[r²SCAN] ScTmGe2O7 (space group C2): m_e* = 0.48 m0
[r²SCAN] ordered Sn0.25Ge0.5Si0.25O2 (space group C2/m): m_e* = 0.29 m0
[r2SCAN+rVV10] AgC2O2 (space group P2_1/c): m_e* = 0.59 m0
[r2SCAN+U+rVV10] TlCrBr4 (space group C2/c): m_e* = 1.80 m0
[r2SCAN+U] Ba2CuMnP4O14 (space group P1): m_e* = 27.00 m0
[GGA-PBEsol] AlO (aluminum(II) oxide) (space group Imm2) (remark: doubtful): m_e* = 0.57 m0
[GGA-PBEsol] ordered Ga0.25Al0.75P0.5Sb0.5 (space group Cm): m_e* = 0.21 m0
[r²SCAN] AlCuNaF6 (space group P-31c): m_e* = 31.00 m0
[r2SCAN+rVV10] AlSe (aluminium monoselenide) (space group P-6m2): m_e* = 0.63 m0
[r2SCAN+rVV10] C6H20N2O8P2 (space group P21/c): m_e* = 1.60 m0
[r²SCAN] LiBiF6 (space group P312): m_e* = 1.01 m0
[r²SCAN] CdYCaNaF8 (space group I-4m2): m_e* = 0.64 m0
[WC] Pb2CdS3 (space group P-3m1) (remark: doubtful): m_e* = 0.26 m0
[r2SCAN+rVV10] FrCl4F (space group C2/m): m_e* = 0.70 m0
[GGA-PBEsol] InAlN2 (space group Pca21), on the lattice of GaAlN2: m_e* = 0.25 m0
[HSE06 with spin-orbit coupling where it matters] ZrSe2S (space group P21/m), carriers: both: m_e* = 0.30 m0
[r²SCAN] Zn2GeSe4 (space group I-42m): m_e* = 0.32 m0
[HSE] ZrZnIn2N4 (space group Pm): m_e* = 0.23 m0
[r2SCAN+U] NiP4O11 (nickel ultraphosphate) (space group P2_1/c): m_e* = 8.20 m0
[r²SCAN] Ag3PO4 (silver(I) phosphate) (space group Pmn2_1): m_e* = 0.42 m0
[r2SCAN+rVV10] KC2O4N5·2H2O (space group P1): m_e* = 5.70 m0
[r2SCAN+rVV10] Cu(C4H4N2)(SCN) (space group P2_1): m_e* = 13.00 m0
[r2SCAN+rVV10] WO2F2 (space group Pmc21): m_e* = 0.85 m0
[TASK] SnCr2NiO6 (space group R3): m_e* = 1.64 m0
[r²SCAN] CoSrGe (space group Pnma): m_e* = 1.60 m0
[r2SCAN+rVV10] ZrSm2Cs2S6 (space group C2/m): m_e* = 0.72 m0
[r²SCAN] stillwellite-type strontium boroarsenate: m_e* = 0.54 m0
[r²SCAN] GaCa2NaF8 (space group Cmmm): m_e* = 0.61 m0
[rev-vdW-DF2] SiBr3At (space group Pmn2_1): m_e* = 0.62 m0
[r²SCAN] Bi2TmNa3S6 (space group C2/m): m_e* = 0.58 m0
[GGA-PBEsol] SnRb2H5F (space group I4mm), uniaxially strained by +1.5% along [100]: m_e* = 0.51 m0
[r²SCAN] GaCu2LaCa2O7 (space group P1): m_e* = 1.40 m0